1. P-6c2 BaTiSi3O9(0001) on Pm-3m CsAu(110): r²SCAN+rVV10 minimum atom–atom distance between film and substrate 2.30 angstrom
2. P63/mmc Hf(10-10) on F-43m BN(110): r²SCAN+rVV10 minimum atom–atom distance between film and substrate 2.10 angstrom, interface dipole (ID) -1.10 eV
3. hexagonal LaCu2 (10-10)/orthorhombic PbZrO3 (100): r²SCAN+rVV10 minimum atom–atom distance between film and substrate 2.33 angstrom, interface dipole (ID) 0.29 eV
4. tetragonal CaMoO4 (001)/cubic C (100), coincidence cell 2: r²SCAN+rVV10 minimum atom–atom distance between film and substrate 1.38 angstrom
5. orthorhombic SrRuO3 (010)/cubic SrTiO3 (100): r²SCAN+rVV10 minimum atom–atom distance between film and substrate 1.98 angstrom, interface dipole (ID) 2.50 eV
6. hexagonal AuSn (10-11)/cubic InP (110): r²SCAN+rVV10 minimum atom–atom distance between film and substrate 2.56 angstrom, interface dipole (ID) -0.28 eV